Within DFT-r2SCAN, monoclinic LaRuZn₂ (space group P2₁/m) is found to have a volume of 19.2 Å³/atom.
orthorhombic LaPdCu₂ (space group Cmcm) was studied in the RPA on the bulk modulus (on r2SCAN's orbitals), where its bulk modulus by the RPA equals 90 GPa.
orthorhombic W₃Rh₅ (space group Cmmm) was studied in DFT-r2SCAN, where its interband ε2 (3 eV) equals 25 and its interband ε2 (5 eV) equals 11.
orthorhombic Rb₂Mn₃Se₄ (space group Ibam) was studied in r2SCAN+rVV10, where its mean Bader charge (Rb) equals 0.81 e, its mean Bader charge (Mn) equals 1.03 e and its mean Bader charge (Se) equals -1.18 e.
triclinic C₉H₇Mo₂N₇O₆ (space group P1̄) was studied in r2SCAN+rVV10, where its electron mass (along b) equals 1.2 m_e.
Within r2SCAN+U shifted to the HSE06 gap, monoclinic Cs₃Mn₄P₁₂O₃₆ (space group Cm) is found to have a calculated onset above band gap of 0.01 eV, an onset of direct absorption at 10 per μm of 2.25 eV, a direct absorption at 589 nm of 0.00 per μm and an efficiency of an ideal solar cell 0.5 μm thick by direct absorption of 4.9 %.
Within r2SCAN+SOC, mobile holes (h⁺) in trigonal CaAlSiH (space group P3m1) (remark: The undoped crystal's own electrons and holes change the coefficient by 10 μV/K or more up to 10¹⁸ per cm³ at 600 K and up to 10¹⁹ at 900 K, and the second set's often at heavier doping and lower temperature too. Those values, of which some even have their sign reversed, hang on the gap, and on giving electrons and holes the same relaxation time. r2SCAN usually makes a gap too narrow. HSE06 gives these bands a gap of 0.89 eV) is found to have a highest power factor over relaxation time (300 K) of 5.4 ×10¹⁰ W/(m K² s), a highest power factor over relaxation time (600 K) of 21 ×10¹⁰ W/(m K² s) and a highest power factor over relaxation time (900 K) of 47 ×10¹⁰ W/(m K² s).
Within HSE06+SOC, the Ga₀.₃₁₂₅Al₀.₆₈₇₅As–AlAs heterointerface, pseudomorphic on In₀.₂₅Al₀.₇₅P(001) is found to have an electron barrier from the first layer into the second of -0.173 eV, a hole barrier from the first layer into the second of 0.195 eV, a calculated first layer's gap of 1.822 eV and a calculated second layer's gap of 1.843 eV.